Computed values

Pd4Zr2HfSb4 in Pm, No. 6 | r2SCAN | hafnium 5d occupation number per atom 3.0 | occupied Hf 5d band center relative to the Fermi level -2.75 eV | zirconium 4d occupation number per atom 3.1 | occupied Zr 4d band center relative to the Fermi level -2.54 eV | palladium 4d occupation number per atom 9.3 | occupied Pd 4d band center relative to the Fermi level -3.68 eV
TeSeO4 in Cc | r2SCAN | tellurium 5s occupation number per atom 1.5 | Te 5s-band center vs. VBM (occupied states) -8.49 eV | tellurium 5p occupation number per atom 1.8 | Te 5p-band center vs. VBM (occupied states) -4.96 eV | selenium 4p occupation number per atom 2.1 | Se 4p-band center vs. VBM (occupied states) -5.13 eV
Ba3Sn2Ge2 in Immm | r2SCAN | barium 5p occupation number per atom 6.0 | occupied Ba 5p band center relative to the Fermi level -14.14 eV | tin 5s occupation number per atom 1.6 | occupied Sn 5s band center relative to the Fermi level -7.26 eV | tin 5p occupation number per atom 3.4 | occupied Sn 5p band center relative to the Fermi level -2.14 eV
V2TaTi2B6 in Cmmm, No. 65 | r2SCAN | boron 2p occupation number per atom 2.6 | occupied B 2p band center relative to the Fermi level -4.62 eV